Formula & Space group & Case & expt. & Functional & Remark & Result \\
\hline
tetragonal SrMoO4 & - & Zn-for-Mo substitution (Zn_{Mo}), 1-in-8 replacement & - & r2SCAN meta-GGA & - & calculated largest energy gap near the Fermi level 2.092 eV; calculated energy gap between occupied and unoccupied states 1.459 eV \\
tetragonal Fe-Co-Rh compound Fe6CoRh & P4/mmm, No. 123 & - & - & r2SCAN meta-GGA & - & calculated band-gap energy 0.00 eV \\
Cs5F4Cl & C2/m & - & - & r2SCAN+D3(BJ)-ATM & - & calculated minimum direct band gap 5.867 eV \\
InSbTe3 & Pnma & sheet, 3 layers & - & rVV10 & - & hole conductivity effective mass (directional harmonic mean) 0.314 m0 \\
orthorhombic Mg2CdSe2Te & Cmc21, No. 36 & - & - & DFT (PBEsol) & - & isotropic aggregate V_S 1.784 km/s; Debye temperature from elastic wave velocities 195.1 K \\
orthorhombic zinc telluride (ZnTe) & C222, No. 21 & - & ZnTe (cubic, point group -43m, F-43m): refractive index = 3.06 (single crystal, at 589 nm) & EV93 & - & E_onset (α = 10 μm⁻¹) 2.307 eV; R at 589 nm 38.58 %; index of refraction n for 589 nm light 4.264; extinction coefficient k at 589 nm 0.242; index of refraction n for 193 nm light 1.123; extinction coefficient k at 193 nm 2.258 \\
rhombohedral CuSiAsS & R3m, No. 160 & - & - & HSE06 hybrid DFT & - & electron effective mass 0.26 m0 \\
CdGaF5·7H2O & P-1 & - & - & r2SCAN+rVV10 & - & per-atom electron population of the occupied Cd(4d) states 10; centre of gravity of the occupied Cd 4d states with respect to the top of the valence band -5.05 eV; per-atom electron population of the occupied Ga(4s) states 0.4; centre of gravity of the occupied Ga 4s states with respect to the top of the valence band -6.01 eV; per-atom electron population of the occupied Ga(4p) states 0.6; centre of gravity of the occupied Ga 4p states with respect to the top of the valence band -3.88 eV \\
orthorhombic Nb-Co-Ni compound Nb2Co3Ni3 & Pmmm, No. 47 & - & - & r2SCAN meta-GGA & - & color coordinate L* 85; a* coordinate in CIELAB color space 1; CIELAB b* 0.00; chroma (C*_ab) 1 \\
Ti4GeTe8 & R3m & - & - & r2SCAN+rVV10 & - & net magnetic moment μ 0.00 Bohr magnetons per atom \\
monoclinic copper gold fluoride (Cu2AuF8) & C2/m, No. 12 & - & - & HSE06 hybrid DFT & - & largest sphere-integrated Cu moment magnitude 0.52 μB \\
triclinic cadmium mercury zinc sulfide (Cd2HgZnS4) & P1, No. 1 & neutral S vacancy (V_{S}) (next to 3 Cd and 1 Zn), 32-atom supercell, elemental reference states & - & PBEsol+D3 & doubtful: it includes the strain energy of another functional's geometry & formation enthalpy 3.56 eV \\
monoclinic Ni3SnSe2S2 & C2, No. 5 & - & - & HSE06 hybrid DFT & - & calculated minimum direct energy gap 0.21 eV \\
orthorhombic Y-Au-Zn compound Y3Au4Zn2 & Amm2, No. 38 & - & - & r2SCAN meta-GGA & metallic, and in good metals electrons carry most of the heat & B/G ratio 3.26; v_l 3.63 km/s; shear-wave speed c_s 1.70 km/s; mean sound velocity v_m 1.91 km/s; Debye temperature θ_D 207 K; minimum lattice thermal conductivity 0.52 W/m-K \\
rhombohedral Y-Mg-Au-Al compound YMgAu4Al2 & R-3m, No. 166 & - & - & r2SCAN meta-GGA & - & E_form -0.64 eV per atom \\
cubic Ir(100)/cubic SnF3(100) interface & - & - & - & r2SCAN+rVV10 & this method failed a lab check: work of separation & work of interfacial separation 0.55 J m⁻² \\
Pm-3m CsAu(110) on Fm-3m Mg2Sn(110), fit 2 & - & - & - & r2SCAN+rVV10 & - & work of interfacial separation 0.744 J m⁻²; shortest distance across the interface 2.68 Å; interface dipole (ID) -2.00 eV \\
monoclinic Ca3Si8P14 & P21/c, No. 14 & Ge-for-P substitution (Ge_{P}), 4e (0.42, 0.68, 0.72) & - & HSE06 hybrid DFT & - & (0/-1) thermodynamic transition level above the valence band edge 0.05 eV; (0/-1) thermodynamic transition level below the conduction band edge 1.48 eV \\
hexagonal Cs2NaFeF6 & R-3m & - & - & r2SCAN+U & - & paramagnetic Curie–Weiss temperature -1.3 K \\
orthorhombic Ba-Au-Al compound Ba4Au3Al & Pmm2, No. 25 & - & - & r2SCAN meta-GGA & - & g(E_F) 0.61 per eV per atom \\
Rb2V3Cl8 & C2/m & - & - & r2SCAN+U+rVV10 & - & calculated minimum direct energy gap 3.08 eV \\
monoclinic Cs2Ba3Cu2Sb2S10 & C2/m, No. 12 & - & - & r2SCAN+rVV10 & - & G-modulus 17.9 GPa; Young's modulus E 45.9 GPa; Poisson's ratio 0.28; calculated density 4.55 g/cc; inverse volume compressibility 35.2 GPa; universal anisotropy 0.19 \\
tetragonal AgCuHgSiS4 & I-4, No. 82 & - & - & DFT (PBEsol) & - & mean atomic volume 20.1 Å³ per atom \\
trigonal ScBi3Sb2Te9 & P3m1, No. 156 & - & - & r2SCAN+D3(BJ) & - & E_form -0.41 eV per atom \\